Calculated properties

Ba2Nb5O9 (P4/mmm), +0.75% biaxial strain in the (100) plane
functional: PBEsol+DMFT
largest lasting moment of a d shell in the paramagnet: 0.147 μB
largest instantaneous moment of a d shell: 1.554 μB
mass enhancement of the quasiparticles: 1.162

columbite cobalt niobate, (110) facet, O termination above O and CoNb, from the bulk band edges
functional: HSE06
surface electron affinity: 3.37 eV